ZrSe₂ (zirconium diselenide) (P3̄c1) by optB86b-vdW => unit cell volume 1110 Å³, number of formula units Z 14
ZnMoO₄ (zinc molybdate) (I4₁/a) by DFT (PBEsol) => unit cell volume (24 atoms) 265.2 Å³
HgSO₄ (mercuric sulfate) (F4̄3m) by PET-MAD-S 1.6+D3(BJ) (machine-learned potential) => unit cell volume 590.4 Å³, number of atoms in the cell 24
Co3Ni2Si10 (Immm) by GFN1-xTB (tight binding) => unit cell volume 421.9 Å³, number of formula units Z 2, volume per atom 14.06 Å³
Zr₄NiCu₃ (P4/mmm) by DFT (PBEsol) => unit cell volume 132.4 Å³, number of atoms in the cell 8
LiBH₄ (lithium borohydride) (P4̄2₁m) by r2SCAN meta-GGA => unit cell volume (24 atoms) 207.6 Å³
CsAuF₄ (cesium tetrafluoroaurate) (Immm) by DFT (PBEsol) => unit cell volume 459.0 Å³, number of formula units Z 4, volume per atom 19.13 Å³
Ba2NiAs2 (Cmce) by r2SCAN meta-GGA => unit cell volume 1191 Å³, number of formula units Z 8
As4Te5 (P21/m) by rev-vdW-DF2 => unit cell volume (Z = 2) 576.7 Å³, volume per atom 32.04 Å³
LiCo₂Sb₃As₃ (R3̄) by DFT (PBE) => unit cell volume (hexagonal axes, 54 atoms) 1029 Å³
bcc iron by EAM (force field) => unit cell volume (2 atoms) 23.28 Å³
Ti₄In₃ (I4/mmm) by r2SCAN meta-GGA => unit cell volume 268.0 Å³, number of atoms in the cell 14
LiNiZr₂F₁₁ (C2/m) by PBE+U => unit cell volume 414.0 Å³, number of formula units Z 2
In4PN3 (P-43m) by DFT-LDA => unit cell volume 137.5 Å³, number of atoms in the cell 8, volume per atom 17.18 Å³
Ta₂TiVFe₂ (C2/m) by r2SCAN meta-GGA => unit cell volume 169.3 Å³, number of atoms in the cell 12
BiPtAlSe₄ (C2/m) by r2SCAN+rVV10 => unit cell volume (Z = 4) 625.2 Å³, volume per atom 22.33 Å³